{"formula": "Pb3SeTe2", "sg": "P-3m1, no. 164", "xc": "r2SCAN", "unit cell volume (6 atoms) [Å³]": 198.0}